Simulation summary

compound	space group	system	theory	density of states within about 0.4 eV of the Fermi level [states/eV per atom]
Ti2MoWSe8	P-6m2	1 + 1 superlattice	DFT-LDA	0.343